First-principles data

compound, symmetry, case, functional, remark, result
triclinic Mg2CuTeO6, P1, -, r²SCAN, -, magnetization M 0.0 μ_B/atom
cubic BePo, F-43m, -, "the study of doping limits (r2SCAN, against HSE06's band edges)", -, n-type doping limit below the conduction band minimum 0.96 eV; E_pin(p-type) − E_VBM -0.90 eV
tetragonal Co2ScYMg, I-4m2, -, HSE06, -, formation enthalpy 0.2 eV/atom
melt-quenched amorphous Si0.62Al0.18P0.13Mg0.07O1.9, -, -, r2SCAN+rVV10, a learned potential made the glass; this method failed its lab check; its conductivities tend to be low, AF thermal conductivity at 600 K 1.08 W m⁻¹ K⁻¹
tetragonal PuPb4Te5, I4/mmm, -, r2SCAN+rVV10, -, saturation magnetisation μ_0M_s 0.20 T; spin polarization at the Fermi level 36 %
cubic InHg7, Fm-3m, -, MS1, -, atomic volume 25 Å³/atom
C2/m Hf2Te(100) on I4/mmm Pr2O2Te(103), -, -, r2SCAN+rVV10, -, minimum distance across the interface d_min 2.03 Å; interface dipole 1.25 eV
trigonal B3As2Sb, P3m1, (10-10) in-plane biaxial strain of -0.75%, HSE06, -, computed energy gap 1.2 eV